Computed values

Within hybrid DFT (HSE06), a neutral O vacancy in La2Y2Sn2O [I4/mmm] (35-atom cell) is found to have a density of states within about 0.4 eV of the Fermi energy of 0.721 states/eV per atom.

The (100) face of orthorhombic molybdic anhydride (MoO3) [Pna2_1, no. 33] (top layer O, then a half-occupied layer of O and Mo, from the bulk band edges) was studied in hybrid DFT (HSE06), where its VBM depth below vacuum equals 9.3 eV. Measurements on MoO3 (Pnma) find a surface ionisation energy of 9.5 eV.

Within DFT (r2SCAN), tetragonal Au2AgAl (100) [P4/mmm, no. 123] (top layer a half-occupied layer of Au, then AgAl) is found to have an isotropic surface stress f (tensile positive) of 1.7 N/m.

Within r2SCAN+rVV10, RbKAg2Br4 [I222] is found to have an energy above the ground-state hull of 48 meV/atom, a cohesive energy of 2.92 eV per atom and a density of 4.35 g/cm³.